Simulation summary

r2SCAN+rVV10 gives SnIn2MgAs4 in I-42m a phonon contribution to the entropy (T = 50 K) of 44.0 J/(mol K), a phonon contribution to the entropy (T = 100 K) of 111.2 J/(mol K), a phonon contribution to the entropy (T = 200 K) of 218.4 J/(mol K), a phonon contribution to the entropy (T = 298 K) of 291.2 J/(mol K), a phonon contribution to the entropy (T = 600 K) of 425.6 J/(mol K) and a phonon contribution to the entropy (T = 1000 K) of 526.4 J/(mol K). DFT (r2SCAN) predicts that B2 ScCd in Pm-3m has a phonon contribution to the entropy (T = 50 K) of 12.0 J/(mol K), a phonon contribution to the entropy (T = 100 K) of 32.2 J/(mol K), a phonon contribution to the entropy (T = 200 K) of 61.4 J/(mol K), a phonon contribution to the entropy (T = 298 K) of 80.2 J/(mol K), a phonon contribution to the entropy (T = 600 K) of 114.2 J/(mol K) and a phonon contribution to the entropy (T = 1000 K) of 139.6 J/(mol K). r2SCAN+rVV10 predicts that NiN2Se2 in C2/m has a phonon contribution to the entropy (T = 50 K) of 26.5 J/(mol K), a phonon contribution to the entropy (T = 100 K) of 69.5 J/(mol K), a phonon contribution to the entropy (T = 200 K) of 134.0 J/(mol K), a phonon contribution to the entropy (T = 298 K) of 177.0 J/(mol K), a phonon contribution to the entropy (T = 600 K) of 256.0 J/(mol K) and a phonon contribution to the entropy (T = 1000 K) of 316.0 J/(mol K). DFT (r2SCAN) predicts that CuBe2GaSe4 in I-42m has a phonon contribution to the entropy (T = 50 K) of 22.4 J/(mol K), a phonon contribution to the entropy (T = 100 K) of 72.8 J/(mol K), a phonon contribution to the entropy (T = 200 K) of 162.4 J/(mol K), a phonon contribution to the entropy (T = 298 K) of 228.0 J/(mol K), a phonon contribution to the entropy (T = 600 K) of 358.4 J/(mol K) and a phonon contribution to the entropy (T = 1000 K) of 457.6 J/(mol K).